compound & symmetry & method & remark & result \\
\hline
Na2H4O2BrI & Pmm2 & DFT (PBEsol) & doubtful & directionally averaged hole effective mass (harmonic mean) 0.988 m_0 \\
Hf3S4Se2 & P3m1 & rSCAN & - & directionally averaged hole effective mass (harmonic mean) 0.337 m_0 \\
Cs2K2TiTe4 & C222 & HSE06 hybrid DFT & doubtful & directionally averaged hole effective mass (harmonic mean) 1.956 m_0 \\
BiCs₃O₄ & Imm2, orthorhombic & mBJ & doubtful & directionally averaged hole effective mass (harmonic mean) 5.234 m_0 \\
LaTeF & P4/nmm, tetragonal & DFT (PBEsol) & - & directionally averaged hole effective mass (harmonic mean) 0.379 m_0; Voigt–Reuss–Hill shear modulus 38.20 GPa; modulus of elasticity (Hill average) 98.12 GPa; elastic constant C11 118.5 GPa; elastic constant C12 56.57 GPa \\
HfTi2Ru3Fe3Ge3 & Imm2 & HSE06 hybrid DFT & - & directionally averaged hole effective mass (harmonic mean) 0.294 m_0; E_mix (ref. TiRuFeGe and HfRuFeGe, both F-43m) 8.852 meV atom⁻¹ \\
InYSe₃ & P3m1, trigonal & DFT-LDA & - & directionally averaged hole effective mass (harmonic mean) 0.470 m_0 \\
MgCd5S4Te2 & P1 & DFT-LDA & doubtful & directionally averaged hole effective mass (harmonic mean) 0.594 m_0 \\
Cs3NbSe3Te & R3m & DFT-LDA & - & directionally averaged hole effective mass (harmonic mean) 1.387 m_0 \\
Zn₄STeSe₂ & Pm, monoclinic & DFT (PBEsol) & - & directionally averaged hole effective mass (harmonic mean) 0.244 m_0; median optical transition energy 5.105 eV; E_mix (ref. Zn₄STe₃ and Zn₄SSe₃, both R3m) 11.41 meV atom⁻¹ \\
C₅H₆N₂O₅ & P-1, triclinic & PBEsol+D3 & - & directionally averaged hole effective mass (harmonic mean) 2.323 m_0 \\
Zr₂SrBaO₆ & Imm2, orthorhombic & AM05 & doubtful & directionally averaged hole effective mass (harmonic mean) 2.387 m_0 \\